Calculated properties

formula	space group	case	functional	vibrational free energy F_vib at T = 600 K (SCPH, r²SCAN-corrected ML potential) [meV/atom]	lattice vibrational entropy at T = 600 K (SCPH, ML force field corrected to r2SCAN) [J/(mol K)]
SrSn₄Te₅	I4/m	temperature: 600	self-consistent phonons (a learned potential corrected by r2SCAN+rVV10, on DFT's structure as the potential relaxed it when warm)	-264.8	675